r²SCAN run on InGa5As6 (space group R3) finished: frequency of the lowest Γ-point optical mode (negative values denote imaginary frequencies) = 55.89 1/cm
r²SCAN+D3(BJ) run on KGaSiS4 (space group I-4) finished: frequency of the lowest Γ-point optical mode (negative values denote imaginary frequencies) = 81.36 1/cm, average high-frequency dielectric constant = 4.402, orientationally averaged refractive index in the long-wavelength limit = 2.098, optical birefringence (extraordinary minus ordinary) = -0.064
PET-MAD-S 1.6 (machine-learned potential) run on ordered Ba0.5Sr0.5F (space group R-3m), -1.5% biaxial strain in the (0001) plane finished: frequency of the lowest Γ-point optical mode (negative values denote imaginary frequencies) = 75.30 1/cm
HSE run on Pt2AgIn4 (space group R-3m) finished: frequency of the lowest Γ-point optical mode (negative values denote imaginary frequencies) = 51.98 1/cm
GGA-PBEsol run on rock-salt lead monotelluride, +1.2% uniaxial strain along [111] finished: frequency of the lowest Γ-point optical mode (negative values denote imaginary frequencies) = 38.88 1/cm
GGA-PBEsol run on copper(I) tetracyanoborate (space group P-43m) finished: frequency of the lowest Γ-point optical mode (negative values denote imaginary frequencies) = 89.28 1/cm, average high-frequency dielectric constant = 3.265, orientationally averaged refractive index in the long-wavelength limit = 1.807, optical birefringence (extraordinary minus ordinary) = 0.000
GFN1-xTB (tight binding) run on ordered W0.5Mo0.5Se2 (space group Cm), at 6 GPa finished: frequency of the lowest Γ-point optical mode (negative values denote imaginary frequencies) = 90.76 1/cm
PET-OMat-S (machine-learned potential) run on AgSr2Br5 (space group C2/c) finished: frequency of the lowest Γ-point optical mode (negative values denote imaginary frequencies) = 26.29 1/cm
MACE-MPA-0 (machine-learned potential) run on Cd4Bi6O13 (space group Amm2) finished: frequency of the lowest Γ-point optical mode (negative values denote imaginary frequencies) = 32.44 1/cm
PET-OMat-S (machine-learned potential) run on ordered Sc0.6Ga0.2Al0.2N (space group I4mm) finished: frequency of the lowest Γ-point optical mode (negative values denote imaginary frequencies) = 59.79 1/cm
r²SCAN run on LiVTe2 (space group P6_3/mmc), -1% biaxial strain in the (0001) plane finished: frequency of the lowest Γ-point optical mode (negative values denote imaginary frequencies) = 35.70 1/cm
MACE-MPA-0 (machine-learned potential) run on Hf3Fe2Ni (space group P4/mmm), +2% uniaxial strain along [100] finished: frequency of the lowest Γ-point optical mode (negative values denote imaginary frequencies) = 55.01 1/cm